rhombohedral ZnGa4As4S (space group R3m) by r2SCAN + SOC (remark: The undoped crystal's own electrons and holes change the coefficient by 10 μV/K or more up to 10¹⁸ per cm³ at 900 K, and the second set's often at heavier doping and lower temperature too. Those values hang on the gap, and on giving electrons and holes the same relaxation time. r2SCAN usually makes a gap too narrow. HSE06 gives these bands a gap of 1.32 eV) → undoped Seebeck coefficient with scattering by density of states (600 K) -782 μV/K, undoped Seebeck coefficient with scattering by density of states (900 K) -521 μV/K